Crystal, Space group, Functional, Theoretical band gap volume deformation potential [eV], Theoretical change in the smallest direct energy gap per unit volumetric strain [eV]
potassium thallium oxide (KTlO), C2/m, DFT (r2SCAN), 0.15, -1.52